First-principles data

formula, space group, case, functional, highest principal refractive index n_max (450 nm)
cubic BaZrO3, Pm-3m, "gap: HSE06, wavelength: 450, height: 90", "r²SCAN with the gap of HSE06, with independent particles", 2.11